Computed values

DFT (r2SCAN) gives CaPt7Bi2P2 (I4/mmm) a permittivity at 633 nm (ε1) of -1.1 and a permittivity at 633 nm (ε2) of 24.

DFT (r2SCAN) gives intermetallic TaNbMoRh (P4mm) a mean Bader basin volume (Ta) of 14.6 Å³, a mean Bader basin volume (Nb) of 14.3 Å³, a mean Bader basin volume (Mo) of 17.3 Å³ and a mean Bader basin volume (Rh) of 19.0 Å³.

r²SCAN + SOC predicts that AcAg2BSe4 (I222) has a valence spin splitting of 1 meV, a valence spin splitting coefficient α of 0.07 eV Å, a conduction spin splitting of 2 meV and a conduction spin splitting coefficient α of 0.09 eV Å.

hybrid DFT (HSE06) gives a pair made of F at the O position and Mg at the Ti position in anatase (TiO2) (remark: the host may rearrange around F_O–Mg_Ti(+1)) a metastable transition level above valence band (+1/0) of 1.24 eV and a metastable transition level below conduction band (+1/0) of 2.41 eV.